aluminate sodalite Al₆Ca₄O₁₂Te, calculated at 300 K
functional: r2SCAN
phonon frequency at which cumulative κ_lat reaches 90% of the total: 384 cm⁻¹

CuDyS₂ (space group #62), calculated at 300 K
functional: r2SCAN
phonon frequency at which cumulative κ_lat reaches 50% of the total: 37 cm⁻¹
phonon frequency at which cumulative κ_lat reaches 90% of the total: 87 cm⁻¹

SrY₂O₄ (strontium yttrate) (space group #62), calculated at 600 K
functional: r2SCAN
phonon frequency at which cumulative κ_lat reaches 50% of the total: 70 cm⁻¹
phonon frequency at which cumulative κ_lat reaches 90% of the total: 217 cm⁻¹

ScMgYSe₄ (space group #74), calculated at 300 K
functional: r2SCAN+rVV10
phonon frequency at which cumulative κ_lat reaches 50% of the total: 35 cm⁻¹
phonon frequency at which cumulative κ_lat reaches 90% of the total: 99 cm⁻¹

ZnSeO₃ (zinc selenite) (space group #61), calculated at 600 K
functional: r2SCAN
phonon frequency at which cumulative κ_lat reaches 50% of the total: 42 cm⁻¹
phonon frequency at which cumulative κ_lat reaches 90% of the total: 121 cm⁻¹

Ba₂Sb₂O₇ (space group #74), calculated at 600 K
functional: r2SCAN
phonon frequency at which cumulative κ_lat reaches 50% of the total: 72 cm⁻¹
phonon frequency at which cumulative κ_lat reaches 90% of the total: 328 cm⁻¹

MnAlGe (manganese aluminum germanide) (space group #62), calculated at 600 K
functional: r2SCAN
phonon frequency at which cumulative κ_lat reaches 50% of the total: 74 cm⁻¹
phonon frequency at which cumulative κ_lat reaches 90% of the total: 158 cm⁻¹

CdO (cadmium monoxide) (space group #160), calculated at 300 K
functional: r2SCAN
phonon frequency at which cumulative κ_lat reaches 50% of the total: 59 cm⁻¹
phonon frequency at which cumulative κ_lat reaches 90% of the total: 132 cm⁻¹

Au₂MgF₈ (space group #14), calculated at 300 K
functional: r2SCAN
phonon frequency at which cumulative κ_lat reaches 50% of the total: 33 cm⁻¹
phonon frequency at which cumulative κ_lat reaches 90% of the total: 136 cm⁻¹

Sn₂Ru₃Ta₂ (space group #160), calculated at 600 K
functional: r2SCAN
phonon frequency at which cumulative κ_lat reaches 50% of the total: 66 cm⁻¹
phonon frequency at which cumulative κ_lat reaches 90% of the total: 154 cm⁻¹

MgTiN2 (space group Pnma), at 600 K
functional: r2SCAN
phonon frequency at which cumulative κ_lat reaches 50% of the total: 93 cm⁻¹
phonon frequency at which cumulative κ_lat reaches 90% of the total: 305 cm⁻¹

Sr3In2Ge3O12 (space group Ia-3d), at 300 K
functional: r2SCAN
phonon frequency at which cumulative κ_lat reaches 50% of the total: 47 cm⁻¹
phonon frequency at which cumulative κ_lat reaches 90% of the total: 148 cm⁻¹

A15 RhNb₃, calculated at 300 K
functional: r2SCAN
phonon frequency at which cumulative κ_lat reaches 50% of the total: 114 cm⁻¹
phonon frequency at which cumulative κ_lat reaches 90% of the total: 193 cm⁻¹

ScP5 (space group P21/m), at 600 K
functional: r2SCAN
phonon frequency at which cumulative κ_lat reaches 50% of the total: 90 cm⁻¹
phonon frequency at which cumulative κ_lat reaches 90% of the total: 185 cm⁻¹

La₂P₃N₇ (space group #15), calculated at 300 K
functional: r2SCAN
phonon frequency at which cumulative κ_lat reaches 50% of the total: 73 cm⁻¹
phonon frequency at which cumulative κ_lat reaches 90% of the total: 332 cm⁻¹

VSiO₉P₂ (space group #130), calculated at 600 K
functional: r2SCAN+U
phonon frequency at which cumulative κ_lat reaches 50% of the total: 56 cm⁻¹
phonon frequency at which cumulative κ_lat reaches 90% of the total: 528 cm⁻¹